Simulation summary

triclinic Bi$_{2}$GaMg$_{4}$ (P1, triclinic) by r2SCAN -> elastic stiffness constant C$_{44}$ 12.6 GPa, elastic stiffness constant C$_{55}$ 13.4 GPa, elastic stiffness constant C$_{66}$ 18.5 GPa, elastic stiffness constant C$_{14}$ 0.7 GPa, elastic stiffness constant C$_{15}$ -3.6 GPa, elastic stiffness constant C$_{16}$ -0.9 GPa
TaMo2Cu6Al3 (Cmmm) by HSE06 -> formation enthalpy 0.0 eV atom⁻¹
orthorhombic GaIn$_{2}$Sb$_{3}$ (Cmc2$_{1}$, orthorhombic) by HSEsol -> calculated E$_{g}$^dir 0.232 eV
Mg2MnVN4 (Pmn21) by r2SCAN -> magnitude of e²qQ/h at the Mn site 38.8 MHz, highest nuclear quadrupole resonance frequency of manganese 10.9 MHz, main component V$_{zz}$ of the EFG tensor at V 2.59 ×10²¹ V/m², η$_{Q}$(V) 0.73, magnitude of e²qQ/h at the V site 3.26 MHz, highest nuclear quadrupole resonance frequency of vanadium 0.658 MHz
rhombohedral CoSrGe$_{2}$ (R$\bar{3}$m, rhombohedral) by r2SCAN -> ε′(633 nm) -1.9, imaginary part of the dielectric constant at a wavelength of 633 nm 9.4
rhombohedral In$_{2}$Au$_{15}$Ca$_{2}$ (R$\bar{3}$m, rhombohedral) by r2SCAN -> ω$_{p}$ 4.43 eV, RMS Fermi velocity 6.49 ×10⁵ m/s, ρλ 17.5 ×10⁻¹⁶ Ω m², minimum unscreened plasma frequency 4.03 eV, highest plasma frequency ω$_{p}$ in any direction 5.14 eV, best-axis ρλ 14.1 ×10⁻¹⁶ Ω m²
V3CN2 (Ima2) by SevenNet-0 (machine-learned potential) -> min. optical phonon freq. at Γ (imag. as negative) 65.13 cm⁻¹
BAs, palladium hopping between interstitial positions, zinc-blende, q=0 by RPA+ on r²SCAN's orbitals (remark: this method missed its lab check) -> 3D migration barrier 1.04 eV
rhombohedral Zn$_{6}$CuPd (R$\bar{3}$m, rhombohedral) by r2SCAN -> occupation n_4d per Pd atom 9.6, E$_{F}$-referenced center of mass of the occupied Pd 4d partial DOS -3.61 eV, occupation n_3d per Cu atom 9.8, E$_{F}$-referenced center of mass of the occupied Cu 3d partial DOS -3.54 eV, occupation n_3d per Zn atom 10, E$_{F}$-referenced center of mass of the occupied Zn 3d partial DOS -8.00 eV
tetragonal LaAsO$_{4}$ (I4$_{1}$/amd, tetragonal), -2% biaxial strain parallel to (001) by HSE06 -> calculated energy band gap 6.1 eV
tetragonal Ag$_{2}$CaO$_{4}$ (I4$_{1}$/a, tetragonal), C$_{O}$ center by HSE06 (remark: further charges may be stable) -> (0/+1) defect level above the top of the valence band 1.57 eV, (0/+1) defect level below the bottom of the conduction band 0.91 eV
orthorhombic Ga$_{4}$SrBaO$_{8}$ (Imm2, orthorhombic) by HSE06 -> high-frequency dielectric constant 3.11, n 1.76, optical birefringence 0.040, normal-incidence reflectivity from ε$_{∞}$ 0.076, electronic polarizability α$_{e}$ 20.3 Å³ per formula unit